Simulation summary

- Cu₂In₂SeS₃ in #5: PBEsol volume of the unit cell (16 atoms) 344.4 Å³
- Na₂ZnSiTe₄ in #82: HSE06 (remark: doubtful: it relaxed to a cell whose proportions differ from the given one's by over 8%) volume of the unit cell (16 atoms) 532.0 Å³, volume per atom 33.25 Å³